DFT results

[r2SCAN meta-GGA] NaRhS₂(112̄0) surface (space group P3̄m1), 9.0 Å thick film: surface ionization potential = 4.80 eV
[HSE06 hybrid DFT] Pb₃SeTe₂(010) surface (space group C2/c), 13.4 Å thick film: surface ionization potential = 5.01 eV
[r2SCAN+rVV10] KGaSe2 (space group C2/c), (001) surface, 5.4 Å film: surface ionization potential = 5.35 eV
[r2SCAN+rVV10] Ba₂TeF₂(103) surface (space group I4/mmm), outermost layer F, subsurface Ba, from the bulk band edges: surface ionization potential = 3.89 eV
[r2SCAN meta-GGA] ZnInON(010) surface (space group Pca2₁): surface ionization potential = 5.73 eV
[HSE06 hybrid DFT] Rb₂ZnH₄(001) surface (space group Pnma), outermost layer Rb, subsurface 2 H, from the bulk band edges: surface ionization potential = 4.81 eV
[HISS] Ca₃VN₃(001) surface (space group Cmcm), 7.5 Å thick film: surface ionization potential = 3.47 eV
[r2SCAN+U+rVV10] C₁₄H₂₈CoN₂O₁₂(100) surface (space group P1̄), outermost layer H, subsurface C, from the bulk band edges: surface ionization potential = 5.51 eV
[r2SCAN+rVV10] GaSbTe(001) surface (space group Pnma): surface ionization potential = 5.18 eV
[HSE06 hybrid DFT] SrB₂O₄(102) surface (space group Pbcn), outermost layer a half-occupied layer of O, subsurface a half-occupied layer of B₂O₂, a half-occupied layer of SrO₂, a half-occupied layer of B₂O₂, a half-occupied layer of O and Sr, from the bulk band edges: surface ionization potential = 7.85 eV
[r2SCAN+rVV10] CaB₃O₃(OH)₅·H₂O(010) surface (space group P1̄), outermost layer H, subsurface O₂H, from the bulk band edges: surface ionization potential = 7.32 eV
[HSE06 hybrid DFT] orthorhombic FeGaO3 (space group Pna21), (100) surface, ending in O (out of 3 O) over 2 O (out of 3 O) and Fe2Ga2O3, from the bulk band edges: surface ionization potential = 8.03 eV
[HSE06 hybrid DFT] ZrSiO₄(110) surface (space group I4₁/amd), outermost layer 2 O, subsurface ZrSi, from the bulk band edges: surface ionization potential = 9.25 eV
[r2SCAN meta-GGA] Ba₃AgWO₆F(001) surface (space group P2₁): surface ionization potential = 3.28 eV
[HSE06 hybrid DFT] Rb₂CrF₅(001) surface (space group Pnma), outermost layer Rb, subsurface F, from the bulk band edges: surface ionization potential = 6.08 eV
[r2SCAN meta-GGA] Ag₂SnGeS₄(120) surface (space group Pmn2₁), outermost layer Sn, subsurface AgS₂ and S, from the bulk band edges: surface ionization potential = 5.50 eV
[r2SCAN meta-GGA] BeB12C2 (space group R-3m), (10-14) surface, ending in half a plane of Be over 3 B, from the bulk band edges: surface ionization potential = 5.29 eV
[r2SCAN meta-GGA] hexagonal antiperovskite Ba₃SbN(101̄0) surface: surface ionization potential = 3.19 eV
[HSE06 hybrid DFT] In₅PAs₂Sb₂(100) surface (space group I4̄m2), 6.6 Å thick film: surface ionization potential = 4.93 eV
[HSE06 hybrid DFT] cubic perovskite BaZrO₃(110) surface, outermost layer a half-occupied layer of O, subsurface BaZrO, from the bulk band edges: surface ionization potential = 6.94 eV
[r2SCAN meta-GGA] HP-Bi₂O₃(101̄0) surface (space group P31c): surface ionization potential = 5.57 eV
[r2SCAN+rVV10] NaSbTe2 (space group R-3m), (10-14) surface: surface ionization potential = 4.70 eV
[r2SCAN meta-GGA] SrRhF₆(101̄) surface (space group P1̄), outermost layer F, subsurface F, F and SrRh, from the bulk band edges: surface ionization potential = 8.08 eV
[HISS] γ-TeO₂(100) surface, 6.4 Å thick film: surface ionization potential = 7.70 eV
[r2SCAN meta-GGA] Mg₂Sc₂MnS₆, film with its surfaces parallel to the (110) planes, approximately 10 Å thick, indexed in the unit cell of the ordered structure: ionization potential = 5.30 eV
[r2SCAN meta-GGA] CdAlSbS(112̄0) surface (space group R3m): surface ionization potential = 5.27 eV
[r2SCAN+rVV10] K₂MnS₂(010) surface (space group Ibam), outermost layer K, subsurface S, from the bulk band edges: surface ionization potential = 3.31 eV
[DFT-LDA] Sn₂Ge₃SeTe₄(010) surface (space group Imm2), 12.0 Å thick film: surface ionization potential = 4.10 eV
[optPBE-vdW] SrTe(112̄0) surface (space group P6₃/mmc), 11.5 Å thick film: surface ionization potential = 4.74 eV
[r2SCAN meta-GGA] Be₂Ge₂As₃P(100) surface (space group C2), outermost layer a half-occupied layer of As, subsurface BeGe, from the bulk band edges: surface ionization potential = 5.35 eV
[HSE06 hybrid DFT] CaBe2As2 (space group P-3m1), (0001) surface, ending in Be over As, from the bulk band edges: surface ionization potential = 4.84 eV
[HSE06 hybrid DFT] CaY2O4 (space group Pnma), (001) surface, ending in O over O and Ca, from the bulk band edges: surface ionization potential = 6.78 eV